{"formula": "C18H14N8", "sg": "P-1, triclinic", "xc": "r²SCAN+rVV10 shifted to the HSE06 gap", "E_onset (direct absorption, α = 1/μm) [eV]": 4.11, "calculated offset of the absorption onset above the band gap [eV]": 0.00, "E_onset (direct absorption, α = 10/μm) [eV]": 4.11, "coefficient of direct absorption for 589 nm light [per μm]": 0.00, "photovoltaic efficiency limit of a 0.5 μm film from direct optical transitions [%]": 0.0}